First-principles data

monoclinic BiVO4(010)/GeSe(001) heterointerface; r²SCAN+rVV10 with HSE06 band edges; valence band offset (film relative to the substrate): -2.50 eV
MnPt12In3 [P4/mmm]; r2SCAN; unsigned on-site spin magnetic moment (Mn, w/ SOC): 4.06 Bohr magnetons; total m_s (with SOC): 4.33 μB per formula unit
TiMo2B2 [P4/mbm, no. 127]; r2SCAN; 11 component of the elastic stiffness tensor in Voigt notation: 572 GPa; 12 component of the elastic stiffness tensor in Voigt notation: 121 GPa; 13 component of the elastic stiffness tensor in Voigt notation: 147 GPa; 33 component of the elastic stiffness tensor in Voigt notation: 545 GPa; 44 component of the elastic stiffness tensor in Voigt notation: 210 GPa; 66 component of the elastic stiffness tensor in Voigt notation: 179 GPa
Be2ZnHgS4 [P-42m, no. 111], -0.5% isotropic strain within the (001) plane; HSE06; theoretical minimum vertical band gap: 2.960 eV; strain energy: 0.312 meV/atom; mean in-plane normal stress in the tension-positive convention: -0.552 GPa
La6RhIr3 [P2_1/m, no. 11]; r2SCAN; density of states at the Fermi level with spin-orbit coupling: 0.55 per eV per atom; atomization energy per atom with SOC: 5.45 eV per atom
zinc-blende ZnS [F-43m], (110) surface; r2SCAN; adsorption energy of intact CH4 (r²SCAN): -0.10 eV
Na2CsNbO4 [I-42m], -3% biaxial strain in the (001) plane, other dimensions held; r2SCAN; mean nearest-neighbor separation: 2.092 Å; shortest O–X distance (X in the first shell): 1.850 Å; maximum first-shell bond length around oxygen: 1.850 Å
Mn4AlB5 [Cmcm]; r2SCAN; modulus of rigidity (G): 149 GPa; elastic modulus: 339 GPa
CuVS2 [P6_3/mmc, no. 194]; r2SCAN; hole effective mass in the ab plane: 1.7 mₑ; c-axis hole effective mass: 4.9 mₑ
SrZnSb2 [P4/nmm], neutral Sb-on-Zn antisite, 32-atom cell, from the pure elements; PET-OMat-S (machine-learned potential); formation energy E_f: 1.85 eV
Ti2Mo2S5Se3 [P3m1, no. 156], sheared by +1.12% between the [11-20] and [1-100] axes; BEEF-vdW; DOS near E_F (about ±0.4 eV): 0.282 states/eV per atom
InPOTeSe2 [P1]; PBEsol; hole effective mass (harmonic mean over directions): 0.834 mₑ; Voigt–Reuss–Hill shear modulus: 10.36 GPa; VRH Young's modulus: 25.78 GPa; Voigt-Reuss-Hill Poisson ratio ν_VRH: 0.244; polycrystalline longitudinal elastic wave velocity v_l: 2.539 km s⁻¹